First-principles data

formula; space group; system; functional; result
Au6AgZr; C2/m, no. 12; -; r²SCAN; bulk elastic modulus 145 GPa
C8H28F6N2O4V2; P-1, no. 2; P = 1 GPa; rVV10; largest local magnetic moment (spin contribution) 0.748 Bohr magnetons
Sn2AlSc6; P-62m, no. 189; -; r²SCAN; "(ρλ)_max (worst transport axis) 71.2 ×10⁻¹⁶ Ω m²; spin polarisation of the current 83 %"
C6H8FeN8O2S2; C2/c, no. 15; -; r2SCAN+rVV10; site-resolved magnetic moment (Fe) 3.44 Bohr magnetons
HfSc2Si2; P4/mbm, no. 127; -; r²SCAN; enthalpy of formation -0.7 eV atom⁻¹
Ir2Hf2Y; I4/mmm, no. 139; -; r²SCAN; "450 nm reflectance 38 %; 550 nm reflectance 45 %; 633 nm reflectance 47 %; 650 nm reflectance 48 %"
PrNbO4(110) on a Li3Sb(100) substrate; -; -; r2SCAN+rVV10; "interfacial work of separation 1.63 J/m2; shortest interfacial contact distance 1.82 Å; interface dipole -1.18 eV"
Zr2Sc2O7(1 1 0) slab; C2/m, no. 12; outermost layer O, subsurface O and Sc, from the bulk band edges; HSE06; surface electron affinity χ 2.5 eV